BiFe0.625Al0.375O3 (R3c), random alloy by r2SCAN+U → average magnitude of the local Fe spin moment (atomic spheres) 3.90 μ_B, average magnitude of the local O spin moment (atomic spheres) 0.06 μ_B
Pb0.75Fe0.25S (Fm-3m), random alloy by r2SCAN+rVV10 (remark: The cell didn't keep the structure that is given, since its atoms lie 0.40 Å (rms) from their sites and it was strained by 4%, so its values are those of a distorted form) → average magnitude of the local Fe spin moment (atomic spheres) 3.32 μ_B
Gd₀.₁₂₅Y₀.₈₇₅VO₄ (I4₁/amd), random solid solution by r2SCAN → average magnitude of the local Gd spin moment (atomic spheres) 6.87 μ_B
NiMn₀.₇₅Cu₀.₂₅F₆ (R3̄), random solid solution by r2SCAN+U → average magnitude of the local Ni spin moment (atomic spheres) 1.81 μ_B, average magnitude of the local Mn spin moment (atomic spheres) 2.55 μ_B, average magnitude of the local Cu spin moment (atomic spheres) 1.09 μ_B
GdTa₀.₇₅Nb₀.₂₅O₄ (C2/c), random solid solution by r2SCAN → average magnitude of the local Gd spin moment (atomic spheres) 6.87 μ_B
Sr₂Ru₀.₄₆₇Rh₀.₅₃₃O₄ (I4/mmm), random solid solution by r2SCAN → average magnitude of the local Rh spin moment (atomic spheres) 0.26 μ_B, average magnitude of the local Ru spin moment (atomic spheres) 1.36 μ_B, average magnitude of the local O spin moment (atomic spheres) 0.09 μ_B
Sc₂.₂₅Zr₀.₇₅Fe₂Si₃ (Cmcm), random solid solution by r2SCAN → average magnitude of the local Zr spin moment (atomic spheres) 0.06 μ_B, average magnitude of the local Fe spin moment (atomic spheres) 1.78 μ_B